Computed values

## KGeON in Pca2_1
HSE06 results
theoretical least direct gap: 4.47 eV

## PbI2 in Pa-3
PBE results
theoretical least direct gap: 2.19 eV
measured: PbI2 (hexagonal, P-3m1): band gap = 2.57 eV